Computed values

m-HfO2, Mg_Hf–Ti_Hf by HSE06 (remark: Mg_Hf–Ti_Hf(-4) may not be converged; shallow levels aren't counted) => min. stable charge state -4 e
zinc-blende SiGe (F-43m, cubic), B_Si–v_Si, ordered mixed crystal by HSE06 (remark: B_Si–v_Si(-3) can rearrange into a lower defect; B_Si–v_Si can rearrange into a lower defect; shallow levels aren't counted) => min. stable charge state -3 e
alpha-Al2O3, Ca_Al–v_Al by HSE06 (remark: Ca_Al–v_Al(-4) may not be converged; Ca_Al–v_Al can rearrange into a lower defect; shallow levels aren't counted) => min. stable charge state -4 e
baddeleyite (ZrO2), C_O–N_O by HSE06 (remark: a level of C_O–N_O may be missing; shallow levels aren't counted) => min. stable charge state -3 e
tungstenite (WS2) (P63/mmc, hexagonal), C_S–O_S by HSE06 (remark: shallow levels aren't counted) => min. stable charge state -2 e
alpha-quartz SiO2 (P3221, trigonal), v_Si–Li_i by HSE06 (remark: the atom fills the vacancy; v_Si–Li_i(-3) may not be converged; shallow levels aren't counted) => min. stable charge state -3 e
cubic Y2O3 (Ia-3, cubic), Si_Y defect by HSE06 (remark: some electrons of Si_Y(-2) may be the host's own; shallow levels aren't counted) => min. stable charge state -2 e